| Crystal | Space group | System | Method | Result |
|---|---|---|---|---|
| AmBaCu3O6Sr | P4mm | - | HSE06 hybrid DFT | calculated band gap 1.8 eV |
| Mg4S5Sc | I4/mmm | - | r2SCAN meta-GGA | mean Bader basin volume (Mg) 5.6 Å³; mean Bader basin volume (Sc) 10.9 Å³; mean Bader basin volume (S) 28.6 Å³ |
| AlCdSbSe | R3m | - | HSE06 + spin-orbit coupling | undoped carriers of each sign (600 K) 3.2e+14 per cm³; undoped carriers of each sign (900 K) 2.1e+16 per cm³ |
| BiF5Zn | P2_1/c | - | r²SCAN + spin-orbit coupling | valence spin splitting 0.00 meV; valence spin splitting coefficient α 0.00 eV Å; conduction spin splitting 0.00 meV; conduction spin splitting coefficient α 0.00 eV Å |
| AgCd2GaSe4 | I-42m | silver vacancy | HSE06 hybrid DFT | transition level above valence band (0/-1) 0.07 eV; transition level below conduction band (0/-1) 1.38 eV |
| Ba2MnO6Y | Fm-3m | - | HSE06 hybrid DFT | sizes of the largest moments within atomic spheres (Mn) 2.57 μB; sizes of the largest moments within atomic spheres (O) 0.18 μB |
| CrFe2Mn | P4mm | - | r2SCAN meta-GGA | absorption of a small sphere in water (400 to 700 nm) 12 μm²/μm³; absorption of a small sphere in water (700 to 1350 nm) 3.9 μm²/μm³ |
| AuIr3La2Sb4 | P-4m2 | - | r2SCAN meta-GGA | field gradient Vzz (La) -1.90 ×10²¹ V/m²; field gradient's asymmetry (La) 0.48; quadrupole coupling size (La) 9.46 MHz; highest NQR line (La) 1.98 MHz |